Calculated properties

crystal & space group & functional & result \\
\hline
Li2PbMgP2O8 & P-3 & SevenNet-0 (machine-learned potential) & unit-cell volume (Z = 1) 156.9 Å³; volume per atom 11.20 Å³ \\
InRh$_{2}$Mg & Fm-3m & hybrid DFT (HSE06) & unit cell volume 248.0 Å³; number of atoms in the cell 16 \\
GaBa$_{4}$O & Pmn2$_{1}$ & DFT (r2SCAN) & volume of the conventional unit cell 486.7 Å³; number of formula units Z 2 \\
CsGaBr$_{4}$ (cesium tetrabromogallate) & Pnma & AM05 & cell volume V 1003 Å³; number of formula units Z 4 \\
Sc2ZnSn & P4/mmm & DFT-PBE & volume of the conventional unit cell 82.81 Å³; number of formula units Z 1 \\
Bi$_{2}$NiHf$_{6}$ & P-62m & DFT-PBEsol & volume of the conventional unit cell 187.0 Å³; number of formula units Z 1 \\
SnIn$_{3}$Rh$_{3}$ & R-3m & DFT (r2SCAN) & unit cell volume (hexagonal axes, 21 atoms) 388.3 Å³; volume per atom 18.49 Å³ \\
KPO$_{3}$ (potassium metaphosphate) & Pnma & hybrid DFT (HSE06) & volume of the conventional unit cell 334.4 Å³; number of formula units Z 4; volume per atom 16.72 Å³ \\